Calculated properties

With DFT (r2SCAN), we obtain for ZrNiZn2 [Pmmn] a convex hull distance ΔE_hull of 36 meV atom⁻¹, a cohesive energy of 3.67 eV/atom, an electronic density of states at the Fermi level N(E_F) of 0.57 per eV per atom, a bare linear specific-heat coefficient γ_b of 5.40 mJ/(mol K²) and a mass per unit volume of 7.67 g cm⁻³.
Calculations on Ag₂PbIrBr₈ [P2/m, no. 10] with r²SCAN+rVV10 yield a convex hull distance ΔE_hull of 25 meV atom⁻¹, a cohesive energy of 2.93 eV/atom, an electronic density of states at the Fermi level N(E_F) of 0.71 per eV per atom, a bare linear specific-heat coefficient γ_b of 19.9 mJ/(mol K²), a mass per unit volume of 6.21 g cm⁻³ and a formation energy with SOC of -0.501 eV/atom.
With DFT (r2SCAN), we obtain for Au₄Ga [Cmmm, no. 65] a convex hull distance ΔE_hull of 23 meV atom⁻¹, a cohesive energy of 3.38 eV/atom, an electronic density of states at the Fermi level N(E_F) of 0.32 per eV per atom, a bare linear specific-heat coefficient γ_b of 3.80 mJ/(mol K²), a mass per unit volume of 15.46 g cm⁻³ and a formation energy with SOC of -0.072 eV/atom.
Calculations on CaYRh₂ [Cmmm, no. 65] with PBEsol+DMFT yield a Sommerfeld coefficient of 3.680 mJ/(mol K²).
Calculations on La₈RhIr₄ [R3̄m, no. 166] with DFT (r2SCAN) yield a convex hull distance ΔE_hull of 32 meV atom⁻¹, a cohesive energy of 5.73 eV/atom, an electronic density of states at the Fermi level N(E_F) of 0.71 per eV per atom, a bare linear specific-heat coefficient γ_b of 21.7 mJ/(mol K²), a mass per unit volume of 8.05 g cm⁻³ and a formation energy with SOC of -0.667 eV/atom.
Calculations on Y₁₁Mn₁₂C₁₈ [I4̄3m, no. 217] with DFT (r2SCAN) yield a convex hull distance ΔE_hull of 0.0 meV atom⁻¹, a cohesive energy of 5.76 eV/atom, an electronic density of states at the Fermi level N(E_F) of 0.22 per eV per atom, a bare linear specific-heat coefficient γ_b of 20.9 mJ/(mol K²) and a mass per unit volume of 5.75 g cm⁻³.
With DFT (r2SCAN), we obtain for Ca₂PtZn₃Ge₄ [P4̄m2, no. 115] a convex hull distance ΔE_hull of 69 meV atom⁻¹, a cohesive energy of 3.44 eV/atom, an electronic density of states at the Fermi level N(E_F) of 0.34 per eV per atom, a bare linear specific-heat coefficient γ_b of 8.0 mJ/(mol K²), a mass per unit volume of 6.68 g cm⁻³ and a formation energy with SOC of -0.452 eV/atom.
With DFT (r2SCAN), we obtain for BaTiIr [P4/nmm, no. 129] a convex hull distance ΔE_hull of 101 meV atom⁻¹, a cohesive energy of 5.15 eV/atom, an electronic density of states at the Fermi level N(E_F) of 0.91 per eV per atom, a bare linear specific-heat coefficient γ_b of 6.45 mJ/(mol K²), a mass per unit volume of 6.95 g cm⁻³ and a formation energy with SOC of -0.528 eV/atom.
Calculations on Zr₃Au [P4/mmm, no. 123] with DFT (PBEsol) yield a wavenumber of the lowest-lying optical phonon at the Brillouin zone centre (negative if imaginary) of 82.63 1/cm, an isotropically averaged linear thermal expansion coefficient (TEC) at 300 K of 8.824 10⁻⁶/K, a Grüneisen parameter at 300 K of 1.622, a heat capacity at constant pressure (300 K) of 99.72 J/(mol K) and a 298.15 K entropy of 164.56 J/(mol K).
With DFT (r2SCAN), we obtain for Zr₃Cu₅Al₆ [Pmmn, no. 59] a convex hull distance ΔE_hull of 50 meV atom⁻¹, a cohesive energy of 4.57 eV/atom, an electronic density of states at the Fermi level N(E_F) of 0.54 per eV per atom, a bare linear specific-heat coefficient γ_b of 17.8 mJ/(mol K²) and a mass per unit volume of 5.76 g cm⁻³.
With r²SCAN+rVV10, we obtain for Ag₂CdSiTe₃Se [Cm, no. 8] a S_vib(50 K) of 80.8 J/(mol K), a S_vib(100 K) of 166.4 J/(mol K), a S_vib(200 K) of 281.6 J/(mol K), a S_vib(298 K) of 356.0 J/(mol K), a S_vib(600 K) of 491.2 J/(mol K) and a S_vib(1000 K) of 592.8 J/(mol K).
With r²SCAN+rVV10, we obtain for amorphous Al49Si32Hf19 oxynitride with 20% N (remark: a learned potential made the glass) a vibrational entropy at 300 K of 1.73 k_B per atom and a ZPVE of 91.8 meV atom⁻¹.
Calculations on Cr₃Sn [Pm3̄n, no. 223] with PBEsol+DMFT yield a Sommerfeld coefficient of 13.252 mJ/(mol K²).
Calculations on Ta₂Nb₅Al [I4/mmm, no. 139] with DFT (r2SCAN) yield a convex hull distance ΔE_hull of 79 meV atom⁻¹, a cohesive energy of 6.51 eV/atom, an electronic density of states at the Fermi level N(E_F) of 1.18 per eV per atom, a bare linear specific-heat coefficient γ_b of 22.24 mJ/(mol K²), a mass per unit volume of 9.93 g cm⁻³ and a formation energy with SOC of -0.059 eV/atom.
With PBEsol+DMFT, we obtain for PdCo₈ [I4/mmm, no. 139] (+2% biaxial strain in the (001) plane) a Sommerfeld coefficient of 189.36 mJ/(mol K²).
Calculations on AgAuTeSe₃ [P2₁/m, no. 11] with r²SCAN+rVV10 yield a convex hull distance ΔE_hull of 36 meV atom⁻¹, a cohesive energy of 3.00 eV/atom, an electronic density of states at the Fermi level N(E_F) of 0.02 per eV per atom, a bare linear specific-heat coefficient γ_b of 0.30 mJ/(mol K²), a mass per unit volume of 7.43 g cm⁻³ and a formation energy with SOC of -0.065 eV/atom.